Calculated properties

compound	symmetry	case	functional	remark	result
hexagonal perovskite Ba5O15Ta4	-	Ta-site Bi (3-fold site), on 1 of 4 sublattice sites	LDA	doubtful: it includes the strain energy of another functional's geometry	energy of substitution 8.3 eV
As2O9Pb2Ti	P2_1/c	-	r²SCAN	-	energy above the convex hull 0.0 meV per atom; atomisation energy per atom 4.82 eV atom⁻¹; D_calc 6.62 g cm⁻³; E_form (SOC) -1.792 eV atom⁻¹
CuMgSr	P4/nmm	-	HSE06	-	minimum optical phonon frequency ω_min at the Γ point (imaginary modes negative) 80.49 1/cm
MnIr4Ga3	Fd-3m	-	r²SCAN	-	D_calc 15.47 g cm⁻³; atomisation energy per atom 5.53 eV atom⁻¹; DOS at the Fermi level 0.192 per eV per atom
AlTa	Pm-3m	-	HISS	doubtful	avg. Fermi velocity vF 5.692 10⁵ m/s
TiSiO4	I41/a	-	r²SCAN	-	minimum optical phonon frequency ω_min at the Γ point (imaginary modes negative) 223.4 1/cm; direction-averaged optical dielectric constant 5.606; mean long-wavelength refractive index 2.368; birefringence Δn (ne − no) -0.040
CsGeOS2Tl	C2/m	-	r2SCAN+rVV10	-	Vzz at the Cs nucleus 6.66 ×10²¹ V/m²; (Vxx − Vyy)/Vzz at the Cs site 0.28; modulus of the cesium nuclear quadrupole coupling e²Qq/h 0.552 MHz; max. NQR freq. (Cs) 0.117 MHz; Vzz at the Tl nucleus -18.0 ×10²¹ V/m²; (Vxx − Vyy)/Vzz at the Tl site 0.09
CuF6Ta	R-3	p-type transport	HSE06 with spin–orbit coupling	The holes are so heavy that they may hop rather than move in bands, which the calculation assumes	S at carrier concentration 1e+18 cm⁻³ and T = 900 K 904 μV/K; S at carrier concentration 1e+19 cm⁻³ and T = 900 K 705 μV/K; S at carrier concentration 1e+20 cm⁻³ and T = 900 K 506 μV/K; S at carrier concentration 1e+21 cm⁻³ and T = 900 K 306 μV/K
Tl3MgIn3Br8	R-3m	-	r2SCAN+rVV10	-	Vzz at the In nucleus 2.80 ×10²¹ V/m²; (Vxx − Vyy)/Vzz at the In site 0.36; modulus of the indium nuclear quadrupole coupling e²Qq/h 52.4 MHz; max. NQR freq. (In) 8.63 MHz
Nb5Sb2Ta	P-4m2	-	r²SCAN	-	unscreened Drude plasma energy 2.42 eV; lowest of the three principal unscreened plasma energies 2.36 eV; lowest plasmon energy 20.62 eV; solar absorptance at zero transmittance 40 %; T_vis of a 10 nm film 15 %; bandwidth of hyperbolic dispersion 0.00 eV
F7RhSr2(102) slab	P2_1/c	top layer 4 F, then F	r²SCAN	-	surface energy per unit area 0.6 J/m^2
Ag3Nb	P4/nmm	-	MS-B86bl	-	DOS within ~0.2 eV of EF 0.497 states/eV per atom
Ir4Sn3Sr2Zn	P-4m2	-	r²SCAN	-	Vzz at the Sr nucleus 1.31 ×10²¹ V/m²; (Vxx − Vyy)/Vzz at the Sr site 0.59; modulus of the strontium nuclear quadrupole coupling e²Qq/h 9.65 MHz; max. NQR freq. (Sr) 1.56 MHz; Vzz at the Zn nucleus 1.22 ×10²¹ V/m²; (Vxx − Vyy)/Vzz at the Zn site 0.00
Al2CoFe	Pmma	-	r2SCAN with spin–orbit coupling	-	μ_orb of Fe (spins ∥ b) 0.054 Bohr magnetons
Nb2Pt3S8	Pbam	-	r²SCAN	-	static dielectric constant κ 14
Fe2Ni9Ti	P4/mmm	-	r²SCAN	-	ωp 3.57 eV; r.m.s. Fermi speed 2.89 ×10⁵ m/s; ρ0λ product 15.3 ×10⁻¹⁶ Ω m²; minimum plasma energy ħω_p 2.81 eV; maximum plasma frequency 3.90 eV; resistivity × MFP along the best axis 13.0 ×10⁻¹⁶ Ω m²
CuPd6W	P4/mmm	-	r²SCAN	-	imaginary part of the interband dielectric function at 0.5 eV 41; imaginary part of the interband dielectric function at 0.75 eV 50; imaginary part of the interband dielectric function at 1 eV 58; imaginary part of the interband dielectric function at 1.25 eV 53; imaginary part of the interband dielectric function at 1.5 eV 49; imaginary part of the interband dielectric function at 2 eV 41
I4/m Ga2Te5(121) on Fddd SrN6(001)	-	-	r2SCAN+rVV10 with HSE06 band edges	-	barrier height for holes going from the film to the substrate 2.65 eV; barrier height for electrons going from the substrate to the film -0.769 eV
Rb2ZnBr4	P21/c	-	r2SCAN+rVV10	-	K0 16 GPa
AlMn2O7Sr2Y	Ima2	-	HSE06	-	computed band gap Eg 2.5 eV
fluorite calcium fluoride (111) deposited on monoclinic zinc metavanadate (001)	-	-	r2SCAN+rVV10 with HSE06 band edges	-	barrier height for holes going from the film to the substrate -2.73 eV; barrier height for electrons going from the substrate to the film 3.18 eV
AlGe7Hf4	I-4m2	-	r²SCAN	-	Ge–Ge nearest-neighbor distance 2.64 angstrom; shortest Al–Ge distance 2.67 angstrom; shortest Hf–Ge distance 2.72 angstrom
AlTi2Zn5	Pbam	-	r²SCAN	-	imaginary part of the interband dielectric function at 0.5 eV 44; imaginary part of the interband dielectric function at 0.75 eV 30; imaginary part of the interband dielectric function at 1 eV 29; imaginary part of the interband dielectric function at 1.25 eV 20; imaginary part of the interband dielectric function at 1.5 eV 17; imaginary part of the interband dielectric function at 2 eV 16
chalcopyrite CuBSe2	I-42d	-3% biaxial strain in the (100) plane	HISS+SOC	-	minimum optical phonon frequency ω_min at the Γ point (imaginary modes negative) 72.99 1/cm